First-principles data

Zn4OSe3 (P-43m) by Boltzmann equation in the hybrid HSE06 => κL,max/κL,min at 300 K (HSE06, BTE) 1.00, lowest directional lattice thermal conductivity at 300 K from the Boltzmann transport equation with HSE06 8.09 W/m-K, HSE06 average phonon linewidth-to-frequency ratio at 300 K 1.4 %, direction-averaged lattice thermal conductivity κ_lat at 300 K from the HSE06 phonon BTE 8.09 W/m-K